PBEsol gives trigonal Cd8Te3Se4S (space group P3m1) an energy of formation of -0.5 eV per atom. r2SCAN+rVV10 with HSE06 band edges predicts that N(Se) in triclinic InSe3 (space group P1) (site 1a at 0.98 0.73 0.35, in the growth that favours it most) has a formation energy with Fermi level at valence band top (charge +1) of 2.57 eV, a formation energy with Fermi level at valence band top (charge 0) of 2.97 eV and a formation energy with Fermi level at valence band top (charge -1) of 3.65 eV. r2SCAN predicts that orthorhombic GdYAg2Se4 (space group Cmm2) has a net moment of 0.0 μB per atom. r2SCAN predicts that monoclinic Fe5Pt3 (space group C2/m) has a nearest neighbours (Fe–Pt) of 2.63 Å. r2SCAN predicts that HoAu2In (space group Fm-3m) has a plasma energy of 6.5 eV, a root mean square Fermi speed of 0.94 ×10⁶ m/s, a coupling weighted logarithmic mean phonon energy of 5.9 meV, a coupling weighted root mean square phonon energy of 8.0 meV, a lambda times mean square phonon energy of 44 meV² and a phonon energy below which half of lambda lies of 5.4 meV. r2SCAN predicts that CaV2As2 (space group I4/mmm) has a wavelength (dip in reflectance) of 530 nm and a reflectance (dip in reflectance) of 38 %. r2SCAN+rVV10 predicts that orthorhombic Na3AlBi2 (space group Ibam) has an energy above hull of 12 meV/atom, a cohesive energy of 2.41 eV/atom, a density of 4.91 g/cm³ and a formation energy with spin-orbit coupling of -0.355 eV/atom. r2SCAN+U+rVV10 gives orthorhombic Rb2CrBrCl3 (space group Aea2) an energy above hull of 2 meV/atom and a density of 3.29 g/cm³. When Rb2CrBrCl3 (phase not stated) is measured, the density is 3.26 g/cm³. SevenNet-l3i5 (machine-learned potential) predicts that tetragonal CsRbLi2Se2 (space group P4mm) has a volume of 29 Å³ per atom. r2SCAN predicts that rhombohedral Ba6RhPtAu2 (space group R3) has an electrons per atom (filled shells, Ba 5p) of 6.0, a band centre from the Fermi level (filled shells, Ba 5p) of -14.05 eV, an electrons per atom (filled shells, Rh 4d) of 9.1, a band centre from the Fermi level (filled shells, Rh 4d) of -1.56 eV, an electrons per atom (filled shells, Pt 5d) of 9.5 and a band centre from the Fermi level (filled shells, Pt 5d) of -2.71 eV. r2SCAN gives tetragonal Mn6Zn2CN (space group P4/mmm) an absorption of a small sphere in water (400 to 700 nm) of 15 μm²/μm³ and an absorption of a small sphere in water (700 to 1350 nm) of 6.2 μm²/μm³. r2SCAN predicts that rhombohedral CaHfN2 (space group R-3m) has an energy of formation of -1.9 eV per atom. r2SCAN gives hexagonal RbGd3F10 (space group P63mc) (at 300 K) a cubic forces at classical thermal displacements percent of harmonic of 18, a four phonon percent of heat carrying phonons scattering of 14 and a tunnelling percent of conductivity of 29. r2SCAN+rVV10 gives orthorhombic KSrP (space group Pnma) an electron mass (along a) of 0.26 m_e, an electron mass (along b) of 0.27 m_e and an electron mass (along c) of 0.28 m_e. HSE06 gives monoclinic Ba2SiSSe3 (space group P21/m) a lattice constant a of 6.965 Å, a lattice constant b of 7.045 Å, a lattice constant c of 9.133 Å, a density of 4.467 g/cm³, a mean distance to the nearest neighbour of 2.502 Å and a β of the conventional cell of 108.5 °. HSE06 predicts that monoclinic KAgZnBr4 (space group P21/m) has a calculated least direct gap of 4.02 eV and a calculated band gap with spin-orbit coupling of 3.97 eV.